Simulation summary

Crystal, Space group, System, Method, Remark, Result
behoite (BeO2H2), -, holes in the valence band, HSE06 + spin-orbit coupling, -, highest power factor over relaxation time (300 K) 12 ×10¹⁰ W/(m K² s); highest power factor over relaxation time (600 K) 25 ×10¹⁰ W/(m K² s); highest power factor over relaxation time (900 K) 28 ×10¹⁰ W/(m K² s)
Ag3PS4, P-43n, conduction electrons, r²SCAN + spin-orbit coupling, -, "highest power factor over relaxation time (with a coefficient of at least 100 microvolt per K, 900 K) 11 ×10¹⁰ W/(m K² s)"
PdSeO4, C2/c, holes in the valence band, HSE06 + spin-orbit coupling, -, highest power factor over relaxation time (300 K) 12 ×10¹⁰ W/(m K² s); highest power factor over relaxation time (600 K) 16 ×10¹⁰ W/(m K² s); highest power factor over relaxation time (900 K) 16 ×10¹⁰ W/(m K² s)
BaSrZr2O6, Cmmm, electrons, r²SCAN + spin-orbit coupling, -, highest power factor over relaxation time (300 K) 8.6 ×10¹⁰ W/(m K² s); highest power factor over relaxation time (600 K) 32 ×10¹⁰ W/(m K² s); highest power factor over relaxation time (900 K) 62 ×10¹⁰ W/(m K² s)
Ag6Te2Se, C2/m, holes, r²SCAN + spin-orbit coupling, "The undoped crystal's own electrons and holes change the coefficient by 10 μV/K or more up to 10¹⁹ per cm³ at 300 K, up to 10²⁰ at 600 K and up to 10²⁰ at 900 K, and the second set's often at heavier doping and lower temperature too. Those values, of which some even have their sign reversed, hang on the gap, and on giving electrons and holes the same relaxation time. r2SCAN usually makes a gap too narrow. HSE06 gives these bands a gap of 0.07 eV", "highest power factor over relaxation time (with a coefficient of at least 100 microvolt per K, 600 K) 16 ×10¹⁰ W/(m K² s)"
Bi2Ca4O, I4/mmm, holes in the valence band, HSE06 + spin-orbit coupling, -, highest power factor over relaxation time (300 K) 4.0 ×10¹⁰ W/(m K² s); highest power factor over relaxation time (600 K) 11 ×10¹⁰ W/(m K² s); highest power factor over relaxation time (900 K) 19 ×10¹⁰ W/(m K² s)
tetragonal SnK2Cl6, -, conduction electrons, HSE06 + spin-orbit coupling, -, highest power factor over relaxation time (300 K) 3.0 ×10¹⁰ W/(m K² s); highest power factor over relaxation time (600 K) 8.1 ×10¹⁰ W/(m K² s); highest power factor over relaxation time (900 K) 14 ×10¹⁰ W/(m K² s)
GaMg2AgSe4, I-42m, holes in the valence band, r²SCAN + spin-orbit coupling, -, highest power factor over relaxation time (300 K) 20 ×10¹⁰ W/(m K² s); highest power factor over relaxation time (600 K) 30 ×10¹⁰ W/(m K² s); highest power factor over relaxation time (900 K) 35 ×10¹⁰ W/(m K² s)
ZrCuBiS4, Imma, conduction electrons, r²SCAN + spin-orbit coupling, "The undoped crystal's own electrons and holes change the coefficient by 10 μV/K or more up to 10¹⁸ per cm³ at 600 K and up to 10¹⁹ at 900 K, and the second set's often at heavier doping and lower temperature too. Those values hang on the gap, and on giving electrons and holes the same relaxation time. r2SCAN usually makes a gap too narrow. HSE06 gives these bands a gap of 0.87 eV", "highest power factor over relaxation time (with a coefficient of at least 100 microvolt per K, 300 K) 2.8 ×10¹⁰ W/(m K² s)"
VZnAsO6, P-31c, holes in the valence band, r²SCAN + spin-orbit coupling, -, highest power factor over relaxation time (300 K) 29 ×10¹⁰ W/(m K² s); highest power factor over relaxation time (600 K) 37 ×10¹⁰ W/(m K² s); highest power factor over relaxation time (900 K) 39 ×10¹⁰ W/(m K² s)
stannite ZnCu2SiS4, -, holes in the valence band, HSE06 + spin-orbit coupling, -, "highest power factor over relaxation time (with a coefficient of at least 100 microvolt per K, 300 K) 11 ×10¹⁰ W/(m K² s)"
CoSbP, P2_1/c, holes in the valence band, r²SCAN + spin-orbit coupling, "The undoped crystal's own electrons and holes change the coefficient by 10 μV/K or more up to 10¹⁸ per cm³ at 300 K, up to 10¹⁹ at 600 K and up to 10²⁰ at 900 K, and the second set's often at heavier doping and lower temperature too. Those values hang on the gap, and on giving electrons and holes the same relaxation time. r2SCAN usually makes a gap too narrow. HSE06 gives these bands a gap of 0.28 eV", "highest power factor over relaxation time (with a coefficient of at least 100 microvolt per K, 600 K) 24 ×10¹⁰ W/(m K² s)"
SbSiTe3, R-3, conduction electrons, HSE06 + spin-orbit coupling, -, "highest power factor over relaxation time (with a coefficient of at least 100 microvolt per K, 300 K) 2.0 ×10¹⁰ W/(m K² s)"
stannite-type HgCu2SiTe4, -, conduction electrons, r²SCAN + spin-orbit coupling, "The undoped crystal's own electrons and holes change the coefficient by 10 μV/K or more up to 10¹⁸ per cm³ at 300 K, up to 10¹⁹ at 600 K and up to 10¹⁹ at 900 K, and the second set's often at heavier doping and lower temperature too. Those values hang on the gap, and on giving electrons and holes the same relaxation time. r2SCAN usually makes a gap too narrow. HSE06 gives these bands a gap of 0.65 eV", highest power factor over relaxation time (300 K) 3.9 ×10¹⁰ W/(m K² s); highest power factor over relaxation time (600 K) 12 ×10¹⁰ W/(m K² s); highest power factor over relaxation time (900 K) 22 ×10¹⁰ W/(m K² s)
C2H8NNaO6P2, P-1, conduction electrons, r²SCAN + spin-orbit coupling, -, highest power factor over relaxation time (300 K) 3.7 ×10¹⁰ W/(m K² s); highest power factor over relaxation time (600 K) 11 ×10¹⁰ W/(m K² s); highest power factor over relaxation time (900 K) 18 ×10¹⁰ W/(m K² s)
wurtzite CuH, -, holes in the valence band, r²SCAN + spin-orbit coupling, "The undoped crystal's own electrons and holes change the coefficient by 10 μV/K or more up to 10¹⁸ per cm³ at 600 K and up to 10¹⁹ at 900 K, and the second set's often at heavier doping and lower temperature too. Those values hang on the gap, and on giving electrons and holes the same relaxation time. r2SCAN usually makes a gap too narrow. HSE06 gives these bands a gap of 1.46 eV", "highest power factor over relaxation time (with a coefficient of at least 100 microvolt per K, 300 K) 20 ×10¹⁰ W/(m K² s)"
ScAuSrSe3, P2_1/m, conduction electrons, r²SCAN + spin-orbit coupling, "The undoped crystal's own electrons and holes change the coefficient by 10 μV/K or more up to 10¹⁹ per cm³ at 300 K, up to 10²⁰ at 600 K and up to 10²⁰ at 900 K, and the second set's often at heavier doping and lower temperature too. Those values hang on the gap, and on giving electrons and holes the same relaxation time. r2SCAN usually makes a gap too narrow. HSE06 gives these bands a gap of 0.50 eV", "highest power factor over relaxation time (with a coefficient of at least 100 microvolt per K, 300 K) 4.0 ×10¹⁰ W/(m K² s)"
AgPS, Pnma, holes in the valence band, r²SCAN + spin-orbit coupling, "The undoped crystal's own electrons and holes change the coefficient by 10 μV/K or more up to 10¹⁹ per cm³ at 600 K and up to 10²⁰ at 900 K, and the second set's often at heavier doping and lower temperature too. Those values, of which some even have their sign reversed, hang on the gap, and on giving electrons and holes the same relaxation time. r2SCAN usually makes a gap too narrow. HSE06 gives these bands a gap of 0.89 eV", highest power factor over relaxation time (300 K) 4.3 ×10¹⁰ W/(m K² s); highest power factor over relaxation time (600 K) 12 ×10¹⁰ W/(m K² s); highest power factor over relaxation time (900 K) 21 ×10¹⁰ W/(m K² s)
LiH2PO2, C2/m, holes in the valence band, HSE06 + spin-orbit coupling, -, highest power factor over relaxation time (300 K) 11 ×10¹⁰ W/(m K² s); highest power factor over relaxation time (600 K) 15 ×10¹⁰ W/(m K² s); highest power factor over relaxation time (900 K) 16 ×10¹⁰ W/(m K² s)
VGaO4, Cmcm, holes in the valence band, r²SCAN + spin-orbit coupling, -, "highest power factor over relaxation time (with a coefficient of at least 100 microvolt per K, 300 K) 6.3 ×10¹⁰ W/(m K² s)"
chalcopyrite SnBeP2, -, holes in the valence band, HSE06 + spin-orbit coupling, -, "highest power factor over relaxation time (with a coefficient of at least 100 microvolt per K, 300 K) 9.5 ×10¹⁰ W/(m K² s)"
LuOBr, P4/nmm, conduction electrons, r²SCAN + spin-orbit coupling, -, highest power factor over relaxation time (300 K) 7.4 ×10¹⁰ W/(m K² s); highest power factor over relaxation time (600 K) 23 ×10¹⁰ W/(m K² s); highest power factor over relaxation time (900 K) 43 ×10¹⁰ W/(m K² s)
TiMgAg2Se4, I-4, conduction electrons, HSE06 + spin-orbit coupling, -, highest power factor over relaxation time (300 K) 12 ×10¹⁰ W/(m K² s); highest power factor over relaxation time (600 K) 26 ×10¹⁰ W/(m K² s); highest power factor over relaxation time (900 K) 35 ×10¹⁰ W/(m K² s)
Ti3HfBa4O12, I4mm, holes in the valence band, HSE06 + spin-orbit coupling, -, highest power factor over relaxation time (300 K) 13 ×10¹⁰ W/(m K² s); highest power factor over relaxation time (600 K) 34 ×10¹⁰ W/(m K² s); highest power factor over relaxation time (900 K) 52 ×10¹⁰ W/(m K² s)